Formula & Symmetry & Theory & Result \\
\hline
SrCaSi & P4$_2$/mmc & LDA & volume of the conventional unit cell (Z = 2) 190.4 Å³ \\
SrCaNi$_2$C$_2$ & Fmmm & HSE06 & volume of the conventional unit cell 806.8 Å³; number of formula units Z 8 \\
Li3AcAs2 & P-3m1 & MS0 & volume of the conventional unit cell 120.3 Å³; number of formula units Z 1; volume per atom 20.04 Å³ \\
RuMo & P3m1 & MACE-MPA-0 (machine-learned potential) & volume of the conventional unit cell 89.14 Å³; number of atoms in the cell 6 \\
MgZnGeSb$_2$ & P$\bar{6}$m2 & PBEsol & volume of the conventional unit cell (Z = 2) 257.8 Å³ \\
TaNbSe8I & I422 & MACE-MPA-0 (machine-learned potential) & volume of the conventional unit cell 1265 Å³; number of atoms in the cell 44 \\
SrAu$_2$GaSi & P4/nmm & r²SCAN & volume of the conventional unit cell 211.7 Å³; number of formula units Z 2; volume per atom 21.17 Å³ \\
CuMgV2O6 & P-1 & r2SCAN+U & volume of the conventional unit cell 199.0 Å³; number of atoms in the cell 20 \\